First-principles data

## MgZnInBr<sub>5</sub> in C2/c, monoclinic
r2SCAN+rVV10 results
number of 3d electrons per zinc atom in filled states: 10
mean energy of the filled zinc 3d states measured from the valence band edge: -6.53 eV
number of 5s electrons per indium atom in filled states: 2.0
mean energy of the filled indium 5s states measured from the valence band edge: -2.12 eV
number of 5p electrons per indium atom in filled states: 0.8
number of 4p electrons per bromine atom in filled states: 5.6

## C12H25NO5 in P1
r2SCAN+rVV10 results
number of 2p electrons per carbon atom in filled states: 2.9
mean energy of the filled carbon 2p states measured from the valence band edge: -4.11 eV
number of 1s electrons per hydrogen atom in filled states: 0.7
mean energy of the filled hydrogen 1s states measured from the valence band edge: -4.95 eV
number of 2p electrons per oxygen atom in filled states: 4.7
mean energy of the filled oxygen 2p states measured from the valence band edge: -3.06 eV

## FeTaNbO<sub>6</sub> in P4<sub>2</sub>nm, tetragonal
r2SCAN+U results
number of 2p electrons per oxygen atom in filled states: 4.9
mean energy of the filled oxygen 2p states measured from the valence band edge: -3.97 eV

## FeNi5 in Cmmm
r2SCAN meta-GGA results
number of 3d electrons per iron atom in filled states: 6.6
centre of gravity of the occupied Fe 3d states with respect to the Fermi energy: -3.68 eV
number of 3d electrons per nickel atom in filled states: 8.8
centre of gravity of the occupied Ni 3d states with respect to the Fermi energy: -2.40 eV

## HfV<sub>2</sub>Fe<sub>9</sub> in R-3m, rhombohedral
r2SCAN meta-GGA results
number of 5d electrons per hafnium atom in filled states: 3.1
centre of gravity of the occupied Hf 5d states with respect to the Fermi energy: -2.70 eV
number of 3d electrons per vanadium atom in filled states: 3.8
centre of gravity of the occupied V 3d states with respect to the Fermi energy: -2.03 eV
number of 3d electrons per iron atom in filled states: 6.8
centre of gravity of the occupied Fe 3d states with respect to the Fermi energy: -2.71 eV

## ordered Mg<sub>0.5</sub>Zn<sub>1.5</sub>Ag<sub>3</sub> in P2<sub>1</sub>/m, monoclinic
r2SCAN meta-GGA results
number of 4d electrons per silver atom in filled states: 9.9
centre of gravity of the occupied Ag 4d states with respect to the Fermi energy: -5.22 eV
number of 3d electrons per zinc atom in filled states: 10
centre of gravity of the occupied Zn 3d states with respect to the Fermi energy: -7.78 eV

## BaCu<sub>6</sub>As<sub>4</sub> in I4/mmm, tetragonal
r2SCAN meta-GGA results
number of 5p electrons per barium atom in filled states: 6.0
centre of gravity of the occupied Ba 5p states with respect to the Fermi energy: -13.68 eV
number of 3d electrons per copper atom in filled states: 9.7
centre of gravity of the occupied Cu 3d states with respect to the Fermi energy: -3.09 eV
number of 4s electrons per arsenic atom in filled states: 1.7
centre of gravity of the occupied As 4s states with respect to the Fermi energy: -11.36 eV

## Ni<sub>8</sub>RhTe<sub>8</sub> in Fm-3m, cubic
r2SCAN meta-GGA results
number of 5p electrons per tellurium atom in filled states: 4.3
centre of gravity of the occupied Te 5p states with respect to the Fermi energy: -4.35 eV

## FeNiRh<sub>4</sub>In<sub>2</sub> in P4/mmm, tetragonal
r2SCAN meta-GGA results
number of 3d electrons per iron atom in filled states: 6.3
number of 3d electrons per nickel atom in filled states: 8.7
number of 4d electrons per rhodium atom in filled states: 8.4

## HfRuGa<sub>5</sub> in P4/mmm, tetragonal
r2SCAN meta-GGA results
number of 4p electrons per gallium atom in filled states: 2.0
centre of gravity of the occupied Ga 4p states with respect to the Fermi energy: -4.14 eV

## MnO(OH) (manganese oxyhydroxide) in Pnma, orthorhombic
r2SCAN+U results
number of 3d electrons per manganese atom in filled states: 4.9
mean energy of the filled manganese 3d states measured from the valence band edge: -3.60 eV
number of 2p electrons per oxygen atom in filled states: 5.1
mean energy of the filled oxygen 2p states measured from the valence band edge: -3.88 eV
number of 1s electrons per hydrogen atom in filled states: 0.3
mean energy of the filled hydrogen 1s states measured from the valence band edge: -7.25 eV

## WPdPt6 in P4/mmm
r2SCAN meta-GGA results
number of 5d electrons per tungsten atom in filled states: 4.7
centre of gravity of the occupied W 5d states with respect to the Fermi energy: -4.07 eV
number of 4d electrons per palladium atom in filled states: 9.3
centre of gravity of the occupied Pd 4d states with respect to the Fermi energy: -2.55 eV
number of 5d electrons per platinum atom in filled states: 8.9
centre of gravity of the occupied Pt 5d states with respect to the Fermi energy: -3.74 eV

## SrScZn<sub>2</sub>Ga<sub>2</sub> in P-3m1, trigonal
r2SCAN meta-GGA results
number of 3d electrons per scandium atom in filled states: 2.1
centre of gravity of the occupied Sc 3d states with respect to the Fermi energy: -2.11 eV
number of 3d electrons per zinc atom in filled states: 9.9
centre of gravity of the occupied Zn 3d states with respect to the Fermi energy: -7.63 eV
number of 4s electrons per gallium atom in filled states: 1.5
centre of gravity of the occupied Ga 4s states with respect to the Fermi energy: -6.65 eV

## Ca5Si2Bi2 in Cmce
r2SCAN+rVV10 results
number of 3p electrons per silicon atom in filled states: 3.7
centre of gravity of the occupied Si 3p states with respect to the Fermi energy: -1.86 eV
number of 6s electrons per bismuth atom in filled states: 1.8
centre of gravity of the occupied Bi 6s states with respect to the Fermi energy: -10.23 eV
number of 6p electrons per bismuth atom in filled states: 4.7
centre of gravity of the occupied Bi 6p states with respect to the Fermi energy: -1.57 eV

## Ti<sub>4</sub>Pd<sub>5</sub>Zn in P4/mmm, tetragonal
r2SCAN meta-GGA results
number of 3d electrons per titanium atom in filled states: 2.8
centre of gravity of the occupied Ti 3d states with respect to the Fermi energy: -1.79 eV
number of 4d electrons per palladium atom in filled states: 9.3
centre of gravity of the occupied Pd 4d states with respect to the Fermi energy: -3.72 eV
number of 3d electrons per zinc atom in filled states: 10
centre of gravity of the occupied Zn 3d states with respect to the Fermi energy: -7.44 eV

## Er<sub>5</sub>Co<sub>2</sub>Te<sub>2</sub> in Cmcm, orthorhombic
r2SCAN meta-GGA results
number of 5p electrons per tellurium atom in filled states: 4.5
centre of gravity of the occupied Te 5p states with respect to the Fermi energy: -4.05 eV